Zn<sub>2</sub>SnSiN<sub>4</sub> in I-4, No. 82
functional: r2SCAN
square of the largest thickness-shear coupling factor k: 2.7 %
highest transverse thin-film piezoelectric coefficient e<sub>31</sub>,f: 0.59 C/m2
highest figure of merit for piezoelectric energy harvesting: 3.8 GPa

Zr2CoSi2 in C2/m, (010) surface, 7.7 Å film
functional: vdW-DF3-opt2
remark: doubtful: it includes the strain energy of another functional's geometry
surface energy: 2.6 J m-2

CrCu4In in F-43m
functional: PBEsol
frequency of the lowest Γ-point optical mode (negative values denote imaginary frequencies): 84.14 cm⁻¹

Y2NiCu3 in Pmm2
functional: r2SCAN
interband part of Im ε(ω) at a photon energy of 3 eV: 10
interband part of Im ε(ω) at a photon energy of 5 eV: 4.6

BiSbSe<sub>2</sub>Te in P3m1, No. 156
functional: LDA
volume: 29 A^3/atom

Li<sub>3</sub>TaTe<sub>4</sub> in P-43m, No. 215, temperature: 300
functional: Boltzmann equation in r2SCAN
BTE-calculated mean phonon thermal conductivity κ<sub>ph</sub> at room temperature using the r²SCAN functional: 1.04 W/m·K
minimum principal component of κ<sub>ph</sub>(300 K) from the BTE at the r²SCAN level: 1.04 W/m·K
ratio of κ<sub>L</sub> in the most conductive direction to that in the least conductive at room temperature (Boltzmann transport, r²SCAN): 1.00
mean relative phonon linewidth at room temperature (r2SCAN): 4.3 %
off-diagonal share of the lattice thermal conductivity at room temperature from r2SCAN Boltzmann transport: 7.21 %

Au<sub>3</sub>Cu in Pm-3m, No. 221, substitutional hafnium on the gold site (Hf<sub>Au</sub>), doped with 3.7% hafnium
functional: r2SCAN
density of states within about 0.4 eV of the Fermi energy: 0.299 states/eV per atom

Nb<sub>2</sub>PTe<sub>2</sub> in R-3m, No. 166
functional: r2SCAN+rVV10
layer exfoliation energy: 21.9 meV/Å^2
energy per atom required to isolate a layer from the bulk: 51 meV atom⁻¹
exfoliation energy relative to a lower-energy bulk stacking: 24.8 meV/Å^2
monolayer density of states at the Fermi level: 0.40 per eV per atom
monolayer work function: 4.64 eV

calcium pyrotantalate in C2/m, No. 12, substitutional neodymium on the calcium site (Nd<sub>Ca</sub>), at the allowed chemical potentials that minimize its formation energy
functional: r2SCAN with HSE06 band edges
defect formation energy of the +1 charge state for E<sub>F</sub> at the valence band edge: -3.96 eV
defect formation energy of the 0 charge state for E<sub>F</sub> at the valence band edge: 1.10 eV
defect formation energy of the -1 charge state for E<sub>F</sub> at the valence band edge: 7.02 eV

Ti<sub>2</sub>PtAl<sub>3</sub> in P3m1, No. 156
functional: EAM (force field)
remark: doubtful: it relaxed to a cell whose proportions differ from the given one's by over 8%; without LO-TO splitting
top zone-centre optical mode: 293 cm⁻¹

Ir<sub>4</sub>Ag<sub>3</sub> in I4/mmm, No. 139
functional: PBEsol
lattice parameter along the a axis: 2.738 angstrom
c: 28.35 angstrom
theoretical density: 17.07 g/cm3
mean nearest-neighbor separation: 2.663 angstrom

SrNi<sub>6</sub>Si<sub>4</sub> in P-6m2, No. 187
functional: r2SCAN
interband part of Im ε(ω) at a photon energy of 0.5 eV: 77
interband part of Im ε(ω) at a photon energy of 0.75 eV: 62
interband part of Im ε(ω) at a photon energy of 1 eV: 32
interband part of Im ε(ω) at a photon energy of 1.25 eV: 19
interband part of Im ε(ω) at a photon energy of 1.5 eV: 15
interband part of Im ε(ω) at a photon energy of 2 eV: 16

ordered Cd<sub>0.75</sub>Zn<sub>0.25</sub>Se in Amm2, No. 38, +1.2% shear deformation between [010] and [100]
functional: PBEsol
frequency of the lowest Γ-point optical mode (negative values denote imaginary frequencies): 32.80 cm⁻¹

SrUVO<sub>6</sub> in P312, No. 149
functional: r2SCAN+U
heat of formation: -3.0 eV/atom

Al(SeH)Se in Pma2, No. 28
functional: r2SCAN+rVV10 shifted to the HSE06 gap
photon energy at which the direct absorption coefficient reaches 1 μm⁻¹: 3.88 eV
calculated absorption onset relative to the band gap: 0.07 eV
photon energy at which the direct absorption coefficient reaches 10 μm⁻¹: 4.37 eV
direct-transition absorption coefficient α(589 nm): 0.00 per μm
photovoltaic efficiency limit of a 0.5 μm film from direct optical transitions: 0.1 %

Ta4Mn3Co in Pmmm
functional: r2SCAN + SOC
m<sub>L</sub>(Co) with spins along the a direction: 0.089 μ_B

Ba<sub>2</sub>Y<sub>2</sub>O<sub>5</sub> in C2/m, No. 12
functional: an optimally tuned hybrid (PBE-based)
optimally tuned short-range exact-exchange fraction: 23.4 %
mean-square spread of the Wannier orbital chosen for optimal tuning: 1.79 Å²

BeAl<sub>2</sub>S<sub>4</sub> in I-4, No. 82
functional: r2SCAN shifted to the HSE06 gap
refractive index n (λ → ∞): 2.19
high-frequency dielectric constant ε<sub>∞</sub>: 4.78
real part of the complex refractive index at 589 nm: 2.25
zero-frequency electronic birefringence Δn(0): 0.001
refractive-index anisotropy at 589 nm: 0.002
ν<sub>d</sub>: 26

Cu3Au7Al2 in P-1
functional: r2SCAN
average Cu Bader charge: 0.27 e
average Au Bader charge: -0.66 e
average Al Bader charge: 1.90 e

platinum(IV) sulfate in P2<sub>1</sub>/c, No. 14
functional: HSE06
calculated energy gap: 0.9 eV

Na<sub>7</sub>BiSn<sub>2</sub>O<sub>10</sub> in C2, No. 5, start: HSE06
functional: G₀W₀@HSE06
lowest direct HSE06+G0W0 bandgap: 3.52 eV
G0W0 offset of the lowest direct gap above the band gap (HSE06 starting point): 0.11 eV

BaSeSO<sub>6</sub> in R3, No. 146
functional: optB88-vdW
calculated energy gap: 3.0 eV

ZrIr<sub>2</sub>Pd in P4/mmm, No. 123
functional: r2SCAN
resistivity × MFP, worst axis: 11.2 ×10⁻¹⁶ Ω m²

strontium tungstate in P4/nbm, No. 125, oxygen-site vacancy (V<sub>O</sub>), at the allowed chemical potentials that minimize its formation energy
functional: r2SCAN with HSE06 band edges
defect formation energy with E<sub>F</sub> halfway between the VBM and CBM: 1.11 eV

CaVO3 in P-1
functional: r2SCAN+U
main component V<sub>zz</sub> of the EFG tensor at Ca: 1.43 ×10²¹ V/m²
EFG asymmetry parameter η at the Ca site: 0.99
magnitude of the Ca quadrupole coupling constant: 1.41 MHz
highest-frequency Ca NQR line: 0.271 MHz
main component V<sub>zz</sub> of the EFG tensor at V: 3.43 ×10²¹ V/m²
EFG asymmetry parameter η at the V site: 0.94

LiYbNb2O6F in I-4m2
functional: HSE06
calculated energy gap: 0.2 eV

Ba<sub>3</sub>Al<sub>2</sub>S<sub>6</sub> in C2/c, No. 15, 300 K
functional: r2SCAN+rVV10
lattice thermal conductivity: 1.1 W/m·K
isotopically pure lattice thermal conductivity: 1.1 W/m·K
κ<sub>ph</sub> with boundary scattering for 100 nm grains: 0.82 W/m·K
lattice thermal diffusivity (D<sub>lat</sub>): 0.76 mm²/s
volumetric heat capacity at constant volume: 1.40 MJ/(m³ K)
mode-heat-capacity-weighted average anharmonic linewidth as a percentage of frequency: 2.8

rhombohedral antimony tritelluride, substitutional manganese on the antimony site (Mn<sub>Sb</sub>), sublattice concentration 1/14
functional: r2SCAN+rVV10
remark: doubtful: the moment doesn't fit the electron count, so bands are partly filled on this k-mesh
net spin magnetization integrated over the cell: 4.444 μ_B
largest on-site spin moment: 4.465 μ_B

TiMoB<sub>4</sub> in Immm, No. 71
functional: r2SCAN
bulk modulus B: 292 GPa

W2Re in C2/m
functional: r2SCAN
bulk modulus B: 337 GPa

Pd<sub>2</sub>CuGa in I4/mmm, No. 139
functional: r2SCAN
DOS(E<sub>F</sub>): 0.23 per eV per atom

K3V3O8 in P-3m1
functional: r2SCAN+U
shear modulus: 36.1 GPa
Young's modulus: 90.3 GPa
Poisson's ratio ν: 0.25
theoretical density: 3.25 g/cm3
modulus of hydrostatic compression: 58.3 GPa
universal elastic anisotropy index: 1.4